DFT results

crystal & symmetry & method & result \\
\hline
SrMgO$_4$ & C2, no. 5 & PBEsol & unit cell volume 145.2 Å³; number of atoms in the cell 12 \\
BaSrCu$_2$ & P$\bar{6}$m2, no. 187 & r2SCAN+rVV10 & cell volume V (8 atoms) 260.6 Å³ \\
Y$_3$Pd$_2$Al$_7$ & R$\bar{3}$m, no. 166 & vdW-DF2 & volume of the unit cell (hexagonal axes) 710.5 Å³; number of atoms in the cell 36 \\
In$_2$Ga$_3$AsN$_6$ & P3m1, no. 156 & PET-OMAD-S (machine-learned potential) & unit-cell volume 158.9 Å³; number of atoms in the cell 12 \\
PbCl2F & I4/mmm & PBEsol & cell volume 510.3 Å³; number of formula units Z 4; volume per atom 31.89 Å³ \\
La$_2$ZnNiS$_6$ & Pc, no. 7 & r2SCAN+rVV10 & unit cell volume 3355 Å³; number of formula units Z 16 \\
ZnSiAsP & I2$_1$2$_1$2$_1$, no. 24 & r2SCAN & cell volume V (Z = 4) 322.4 Å³ \\
Pt$_3$Cu$_4$Sn & P$\bar{1}$, no. 2 & SevenNet-l3i5 (machine-learned potential) & volume of the unit cell 115.8 Å³; number of atoms in the cell 8; volume per atom 14.48 Å³ \\
Ir3Pd5 & P4/mmm & PBEsol & unit cell volume (Z = 1) 114.6 Å³; volume per atom 14.32 Å³ \\
CsCuSe & Cmcm & r2SCAN & unit-cell volume 441.1 Å³; number of atoms in the cell 12 \\
Mg$_3$Mn$_6$Ge$_5$ & P6$_3$/m, no. 176 & PBE & unit cell volume (Z = 2) 452.5 Å³ \\
Tl$_3$Si$_{26}$ & P$\bar{3}$m1, no. 164 & r2SCAN+rVV10 & unit cell volume (Z = 1) 616.0 Å³ \\